Computed values

Crystal, Space group, Theory, Result
LiLa2AgO2S2, P-4m2, DFT-HSE06, calculated minimum vertical gap between the valence and conduction bands 3.33 eV; calculated band gap with SOC 3.32 eV
KPuO2, No. 166, DFT-HSE06, calculated minimum vertical gap between the valence and conduction bands 1.67 eV
Sr2TiRuO6, No. 225, DFT-HSE06, calculated minimum vertical gap between the valence and conduction bands 1.47 eV
SrAg2Se2, No. 166, DFT-HSE06, calculated minimum vertical gap between the valence and conduction bands 0.82 eV; calculated band gap with SOC 0.77 eV
K2AgMgF6, P4/mmm, DFT-HSE06, calculated minimum vertical gap between the valence and conduction bands 2.00 eV
Co2AlO4, No. 74, r2SCAN+U, calculated minimum vertical gap between the valence and conduction bands 2.31 eV
Sn2Ta2O7, Fd-3m, r2SCANh, calculated minimum vertical gap between the valence and conduction bands 2.40 eV
SbAs3Te6, P21/m, DFT-HSE06, calculated minimum vertical gap between the valence and conduction bands 0.76 eV; calculated band gap with SOC 0.54 eV; calculated minimum direct band gap with spin-orbit coupling 0.58 eV
KH3P2O6, No. 14, DFT-HSE06, calculated minimum vertical gap between the valence and conduction bands 7.38 eV; calculated band gap with SOC 7.36 eV
KPbInBr6, No. 163, DFT-HSE06, calculated minimum vertical gap between the valence and conduction bands 3.82 eV; calculated band gap with SOC 3.63 eV; calculated minimum direct band gap with spin-orbit coupling 3.75 eV
InAl3P4, Pmn21, DFT-HSE06, calculated minimum vertical gap between the valence and conduction bands 2.59 eV
KCaIBr2, Cmcm, r2SCAN+rVV10, calculated minimum vertical gap between the valence and conduction bands 4.22 eV; calculated band gap with SOC 4.08 eV